First-principles data

Calculations on Sr$_{4}$GeSb (C2/c, No. 15) with r2SCAN yield a net spin magnetic moment including spin–orbit interaction of 0.39 μB per formula unit. With r2SCAN, we obtain for the yttrium aluminum germanide Y$_{2}$AlGe (Amm2, No. 38) a volume of 23.8 A^3/atom. Calculations on LaHTe$_{2}$ (P2$_{1}$/m, No. 11) with r2SCAN+D3(BJ) yield a volume of 30.0 A^3/atom. Calculations on LiSr2AsO (P4/mmm) with r2SCAN+rVV10 yield a theoretical minimum direct band gap of 0.258 eV.